Simulation summary

When Ag incorporated on the In site (Ag_In) in amorphous InGaZnO (atomic ratio In:Ga:Zn:O = 14.3:14.3:14.3:57.1) (averaged over sites) is calculated with hybrid DFT (HSE06) (remark: this method missed its lab check; a learned potential made the glass), the vertical trap level above the valence band edge for q = +1 → 0 is 1.65 eV, the E_c − E_vert(+1→0) is 1.00 eV, the vertical trap level above the valence band edge for q = -1 → 0 is 0.37 eV, the E_c − E_vert(-1→0) is 2.32 eV, the vertical trap level above the valence band edge for q = -2 → -1 is 0.83 eV and the E_c − E_vert(-2→-1) is 1.86 eV. When the Al vacancy (V_Al) in amorphous AlNO (atomic ratio Al:N:O = 42.9:14.3:42.9) (averaged over sites) is calculated with hybrid DFT (HSE06) (remark: this method missed its lab check in oxides; a learned potential made the glass), the vertical trap level above the valence band edge for q = -1 → -2 is 3.33 eV, the E_c − E_vert(-1→-2) is 1.31 eV, the vertical trap level above the valence band edge for q = -2 → -1 is 0.55 eV, the E_c − E_vert(-2→-1) is 3.95 eV, the vertical trap level above the valence band edge for q = -2 → -3 is 3.78 eV and the E_c − E_vert(-2→-3) is 0.72 eV. When interstitial C (Cᵢ) in amorphous ZrO (atomic ratio Zr:O = 33.3:66.7) (averaged over sites) is calculated with hybrid DFT (HSE06) (remark: this method missed its lab check; a learned potential made the glass; often inside a band), the vertical trap level above the valence band edge for q = +2 → +3 is -0.03 eV and the E_c − E_vert(+2→+3) is 5.24 eV. We ran hybrid DFT (HSE06) on H incorporated on the O site (H_O) in amorphous AlSiO (atomic ratio Al:Si:O = 25:12.5:62.5) (averaged over sites) (remark: this method missed its lab check; a learned potential made the glass; HSE06 spreads holes too much in silica; only 3 of 6 sites gave a value; often inside a band) and found that its vertical trap level above the valence band edge for q = 0 → -1 is 6.22 eV and its E_c − E_vert(0→-1) is -0.47 eV. We ran hybrid DFT (HSE06) on La incorporated on the Si site (La_Si) in amorphous SiNO (atomic ratio Si:N:O = 40:40:20) (averaged over sites) (remark: this method missed its lab check in oxides; a learned potential made the glass) and found that its vertical trap level above the valence band edge for q = 0 → -1 is 2.08 eV and its E_c − E_vert(0→-1) is 2.70 eV. When Mo incorporated on the La site (Mo_La) in amorphous LaO (atomic ratio La:O = 40:60) (averaged over sites) is calculated with hybrid DFT (HSE06) (remark: this method missed its lab check; a learned potential made the glass), the vertical trap level above the valence band edge for q = -1 → 0 is 2.19 eV and the E_c − E_vert(-1→0) is 2.59 eV. We ran hybrid DFT (HSE06) on Cu incorporated on the Hf site (Cu_Hf) in amorphous AlHfO (atomic ratio Al:Hf:O = 25:12.5:62.5) (averaged over sites) (remark: this method missed its lab check; a learned potential made the glass) and found that its vertical trap level above the valence band edge for q = 0 → -1 is 2.51 eV, its E_c − E_vert(0→-1) is 3.27 eV, its vertical trap level above the valence band edge for q = -1 → -2 is 3.19 eV, its E_c − E_vert(-1→-2) is 2.55 eV, its vertical trap level above the valence band edge for q = -2 → -1 is 0.74 eV and its E_c − E_vert(-2→-1) is 4.99 eV. We ran hybrid DFT (HSE06) on Zr incorporated on the Al site (Zr_Al) in amorphous AlMgO (atomic ratio Al:Mg:O = 28.6:14.3:57.1) (averaged over sites) (remark: this method missed its lab check; a learned potential made the glass) and found that its vertical trap level above the valence band edge for q = 0 → +1 is 2.96 eV and its E_c − E_vert(0→+1) is 2.22 eV.